Simulation summary

| Compound | Symmetry | System | expt. | Functional | Remark | Result |
|---|---|---|---|---|---|---|
| Sc3RuC4/AlN (0001) interface | - | - | - | r2SCAN | - | interface energy 0.77 J/m² |
| (11-20) As3 Cd4 Na1 surface | R-3m, rhombohedral | 6.7 Å film | - | PBEsol | - | surface energy 0.54 J/m² |
| Ca3Mg2Ni13 | R-3m | - | - | r2SCAN | - | states at the Fermi level 0.71 per eV per atom |
| Rb3LaSb2O8 | P-3m1 | - | - | r2SCAN | - | formation energy -2.04 eV per atom |
| Co4 Ge2 Ni1 | R-3m, rhombohedral | +0.75% biaxial strain in the (0001) plane | - | r2SCAN | doubtful | volume 12.1 Å³ per atom |
| Am1 B2 O6 Ra2 | C2/m, monoclinic | - | - | r2SCAN | - | site moments (Am) 6.17 μB |
| Ca1 Cu3 Ge1 | P4mm, tetragonal | - | - | HSE06 | - | lowest optical phonon at the zone centre (negative if imaginary) 43.00 cm⁻¹ |
| In1 K4 O12 Pu3 | I4/mmm, tetragonal | - | - | r2SCAN | - | formation energy -2.48 eV per atom |
| As4 Ga2 Si1 Zn1 | I-42m, tetragonal | O_{As} | - | r2SCAN with HSE06 band edges | further charges may be stable | zero phonon line (hole capture at charge 0) 0.87 eV; relaxation energy (hole capture at charge 0) 0.40 eV; mean phonon energy (hole capture at charge 0) 20 meV; classical barrier to nonradiative capture (hole capture at charge 0) 0.13 eV; emission peak if radiative (hole capture at charge 0) 0.47 eV; emission width at 300 K (hole capture at charge 0) 0.35 eV |
| ordered W0.75Mo0.25O3 | Pmm2, orthorhombic | - | - | SevenNet-l3i5 (machine-learned potential) | - | lowest optical phonon at the zone centre (negative if imaginary) -60.90 cm⁻¹ |
| Au1 Cs1 Se1 | Cmcm, orthorhombic | at 300 K | - | r2SCAN+rVV10 | - | isochoric heat capacity 1.16 MJ/(m³ K); cubic forces at classical thermal displacements percent of harmonic 25 |
| Ni2 W3 | C2/m, monoclinic | - | - | SevenNet-l3i5 (machine-learned potential) | - | lowest optical phonon at the zone centre (negative if imaginary) 64.44 cm⁻¹ |
| SbSBr | Pnma | - | band gap = 2.2 eV (single crystal, photoconductivity spectrum) | r2SCANh | - | calculated widest gap near the Fermi level 2.455 eV; calculated gap between filled and empty levels 2.455 eV |
| Rb1 Se4 Tl1 Y2 | P-6m2, hexagonal | - | - | WC | - | hole mass (harmonic mean over directions) 0.618 m_e |
| Ca3 Mn1 O6 Zn1 | R-3c, rhombohedral | at 300 K | - | r2SCAN+U | - | cubic forces at classical thermal displacements percent of harmonic 14; four phonon percent of heat carrying phonons scattering 9; tunnelling percent of conductivity 20 |
| I1 Mg1 O6 Tl1 | P312, trigonal | - | - | PBEsol | - | lowest optical phonon at the zone centre (negative if imaginary) 91.34 cm⁻¹ |
| Cd3BeTe4 | P-43m | - | - | Meep, on r2SCAN+rVV10 with the gap of HSE06 | - | efficiency of a flat lens's zone at 633 nm 77.8 % |
| Au1 Fe5 Pt4 | P4/mmm, tetragonal | - | - | r2SCAN | metallic, and in good metals electrons carry most of the heat | bulk over shear modulus 2.52; longitudinal sound speed 4.59 km/s; transverse sound speed 2.34 km/s; mean sound speed 2.62 km/s; Debye temperature 323 K; minimum lattice thermal conductivity 0.88 W/(m K) |
| FeH2C8O8F12 | P-1, triclinic | - | - | HSE06 | - | sizes of the largest moments within atomic spheres (Fe) 3.50 μB |
| In1 La2 O6 Rh1 | P21/c, monoclinic | - | - | r2SCAN shifted to the HSE06 gap | - | onset of direct absorption at 1 per μm 3.46 eV; calculated onset above band gap 0.37 eV; onset of direct absorption at 10 per μm 3.66 eV; direct absorption at 589 nm 0.00 per μm; efficiency of an ideal solar cell 0.5 μm thick by direct absorption 1.7 % |
| Na4SrF6 | R-3c | - | - | r2SCAN | - | nearest neighbours (Na–F) 2.28 Å; nearest neighbours (Sr–F) 2.37 Å |
| Bi2 Ca1 Te4 | R-3m, rhombohedral | - | - | r2SCAN+rVV10 | - | quadrupole coupling size (Bi) 39.0 MHz; highest NQR line (Bi) 6.51 MHz |
| As1 F6 Rb1 | R-3, rhombohedral | - | - | r2SCAN | - | electron Frohlich coupling 6.42; hole Frohlich coupling 30.2; mean longitudinal polar phonon 29 meV |
| As4 Ga5 In2 Sb3 | R3m, rhombohedral | - | - | r2SCAN | - | density 5.455 g/cm³; mean distance to the nearest neighbour 2.544 Å; lattice constant a 4.238 Å; lattice constant c 72.99 Å; mean distance from the In site to its 4 nearest neighbours 2.690 Å |